Computed values

crystal  method  remark  result
orthorhombic TiSi(001)/hexagonal MoS2(0001) interface  r2SCAN+rVV10  this method failed a lab check: work of separation  work of separation 0.70 J/m²
trigonal Sb2Te(0001)/cubic NbO(110) interface  r2SCAN+rVV10  -  work of separation 1.90 J/m²; shortest distance across 2.79 Å; contact potential 1.50 eV
MgF2(100)–Ir(001) interface  r2SCAN+rVV10  this method failed a lab check: a work of adhesion's change between two substrates  work of separation 0.44 J/m²; work of adhesion (at most twice the metal's surface energy) 0.44 J/m²; contact angle 151 degrees
Fm-3m LaMg3(100) on Pnma Co2Si(001)  r2SCAN+rVV10  -  work of separation 3.11 J/m²; shortest distance across 2.51 Å; contact potential -1.66 eV
hexagonal Ru(10-11)/c-BN(110) interface  r2SCAN+rVV10  this method failed a lab check: work of separation  work of separation 2.55 J/m²
α-SnWO4(010)/layered LiNbO2(0001) interface  r2SCAN+rVV10  -  work of separation 0.99 J/m²; shortest distance across 1.94 Å; interface dipole 2.27 eV
cubic LaSb(100)/cubic BaSnO3(100) interface  r2SCAN+rVV10  this method failed a lab check: work of separation  work of separation 1.34 J/m²
P63/mmc V2AlC(0001) on Cm B4C(010)  r2SCAN+rVV10  this method failed a lab check: work of separation  work of separation 4.73 J/m²
Ti(0001) on LiTaO3(10−10) (lithium niobate structure)  r2SCAN+rVV10  this method failed its lab check  work of separation 2.68 J/m²; work of adhesion (at most twice the metal's surface energy) 2.68 J/m²; contact angle 83 degrees
hexagonal BeO(10-10)/M-LiTa3O8(010) interface  r2SCAN+rVV10  -  work of separation 1.15 J/m²; shortest distance across 1.68 Å; interface dipole -0.35 eV
half-Heusler LiZnP(110)/tetragonal ZnSnP2(110) interface  r2SCAN+rVV10  -  work of separation 1.64 J/m²; shortest distance across 2.38 Å; interface dipole -0.851 eV
marcasite-type NiSb2(110)/cubic Ba2MgWO6(110) interface  r2SCAN+rVV10  this method failed a lab check: work of separation  work of separation 1.00 J/m²
hexagonal CuI(10-10)/trigonal La2O2Se(0001) interface  r2SCAN+rVV10  -  work of separation 0.75 J/m²; shortest distance across 1.93 Å; interface dipole 1.24 eV
tetragonal NbP(103)/rhombohedral Sb2Te3(0001) interface  r2SCAN+rVV10  this method failed a lab check: work of separation  work of separation 0.558 J/m²
P4/mbm Hf3Ge2(100) on I-42m NiSi3P4(100)  r2SCAN+rVV10  this method failed a lab check: work of separation  work of separation 3.08 J/m²
fcc Ag(111)/trigonal Ag2BaS2(0001) interface  r2SCAN+rVV10  this method failed a lab check: work of separation  work of separation 1.14 J/m²